Calculated properties

At the r²SCAN+rVV10 level, Hf3AlN(001) on a RbSmSe2(0001) substrate shows a minimum distance across the interface d_min of 3.63 angstrom and an interface dipole potential step ΔV of 2.00 eV.
According to r²SCAN+rVV10, Ta(110) on a Ca3WO6(10-1) substrate has a minimum distance across the interface d_min of 2.14 angstrom and an interface dipole potential step ΔV of 1.99 eV.
At the r²SCAN+rVV10 level, Si(111) on a NbO2(101) substrate shows a minimum distance across the interface d_min of 1.70 angstrom.
According to r²SCAN+rVV10, ThOTe(001) on a Cu2O(110) substrate has a minimum distance across the interface d_min of 2.42 angstrom.
According to r²SCAN+rVV10, Ru(0001) on a SrF2(111) substrate has a minimum distance across the interface d_min of 2.53 angstrom and an interface dipole potential step ΔV of 1.49 eV.
At the r²SCAN+rVV10 level, HoRh(100) on a SrBi2Ta2O9(100) substrate shows a minimum distance across the interface d_min of 2.13 angstrom and an interface dipole potential step ΔV of -0.09 eV.
At the r²SCAN+rVV10 level, Cu6Sn5(110) on a TiH2(101) substrate shows a minimum distance across the interface d_min of 1.68 angstrom.
According to r²SCAN+rVV10, Ni3B(011) on a Sr2Si(001) substrate has a minimum distance across the interface d_min of 2.23 angstrom and an interface dipole potential step ΔV of 2.53 eV.
At the r²SCAN+rVV10 level, C2/m TaTe2(20-1) on C2/c LaNbO4(22-1) shows a minimum distance across the interface d_min of 2.61 angstrom and an interface dipole potential step ΔV of -0.0625 eV.
According to r²SCAN+rVV10, Ir(111) on a CuSbS2(001) substrate has a minimum distance across the interface d_min of 2.31 angstrom and an interface dipole potential step ΔV of 1.58 eV.
According to r²SCAN+rVV10, Mo(111) on a Nd2O2S(0001) substrate has a minimum distance across the interface d_min of 2.01 angstrom and an interface dipole potential step ΔV of 1.36 eV.
According to r²SCAN+rVV10, TaS2(0001) on a WS2(0001) substrate has a minimum distance across the interface d_min of 3.48 angstrom and an interface dipole potential step ΔV of 0.694 eV.
At the r²SCAN+rVV10 level, MoP(10-10) on a Ca3BiN(100) substrate shows a minimum distance across the interface d_min of 1.62 angstrom.
According to r²SCAN+rVV10, Pnma Cr3C(010) on Fd-3m Ge(111) has a minimum distance across the interface d_min of 2.40 angstrom and an interface dipole potential step ΔV of -0.0225 eV.
At the r²SCAN+rVV10 level, K(100) on an YTaO4(001) substrate shows a minimum distance across the interface d_min of 2.66 angstrom and an interface dipole potential step ΔV of -1.12 eV.
At the r²SCAN+rVV10 level, TiN(100) on a K2PdCl6(100) substrate shows a minimum distance across the interface d_min of 2.40 angstrom and an interface dipole potential step ΔV of -2.12 eV.
At the r²SCAN+rVV10 level, FePt(001) on a LaCuOS(001) substrate shows a minimum distance across the interface d_min of 2.45 angstrom and an interface dipole potential step ΔV of 0.50 eV.
At the r²SCAN+rVV10 level, MnAl(001) on a RuTe2(100) substrate shows a minimum distance across the interface d_min of 2.57 angstrom and an interface dipole potential step ΔV of -0.77 eV.
At the r²SCAN+rVV10 level, I4/mmm In(110) on F-43m GaSb(100), fit 4 shows a minimum distance across the interface d_min of 2.65 angstrom.
At the r²SCAN+rVV10 level, Pt2Si(101) on a CuBS2(110) substrate shows a minimum distance across the interface d_min of 2.21 angstrom and an interface dipole potential step ΔV of 0.12 eV.
At the r²SCAN+rVV10 level, Pt2Te3(0001) on a RuGe(100) substrate shows a minimum distance across the interface d_min of 2.52 angstrom and an interface dipole potential step ΔV of 0.00 eV.
At the r²SCAN+rVV10 level, cubic C(100) on a PbZrO3(001) substrate shows a minimum distance across the interface d_min of 1.44 angstrom.
According to r²SCAN+rVV10, TiAlN2(001) [rock salt (100)] on a KMgF3(100) substrate has a minimum distance across the interface d_min of 1.87 angstrom and an interface dipole potential step ΔV of 1.53 eV.
At the r²SCAN+rVV10 level, LaSeF(10-10) on a ZnAl2O4(100) substrate shows a minimum distance across the interface d_min of 1.83 angstrom.
At the r²SCAN+rVV10 level, Nb5B6(010) on a SrSe(100) substrate shows a minimum distance across the interface d_min of 2.69 angstrom and an interface dipole potential step ΔV of 1.60 eV.
According to r²SCAN+rVV10, TiGe2(001) on a Ca2ZnN2(001) substrate has a minimum distance across the interface d_min of 1.89 angstrom and an interface dipole potential step ΔV of 2.84 eV.
At the r²SCAN+rVV10 level, Rh(110) on a CdZnTe2(100) [zincblende (110)] substrate shows a minimum distance across the interface d_min of 2.53 angstrom and an interface dipole potential step ΔV of 0.29 eV.
According to r²SCAN+rVV10, Fm-3m LaH2(111) on Fm-3m PoO2(111) has a minimum distance across the interface d_min of 2.48 angstrom.
At the r²SCAN+rVV10 level, Bi(0001) on a LaN(100) substrate shows a minimum distance across the interface d_min of 2.60 angstrom and an interface dipole potential step ΔV of 1.38 eV.
At the r²SCAN+rVV10 level, Mg(10-10) on a NbAs(001) substrate shows a minimum distance across the interface d_min of 2.68 angstrom.
According to r²SCAN+rVV10, Mg(0001) on a tetragonal PbTiO3(100) substrate has a minimum distance across the interface d_min of 2.00 angstrom and an interface dipole potential step ΔV of 0.332 eV.
According to r²SCAN+rVV10, Pm-3m YAg(100) on Cmc21 Mg2PN3(100) has a minimum distance across the interface d_min of 2.29 angstrom and an interface dipole potential step ΔV of 1.73 eV.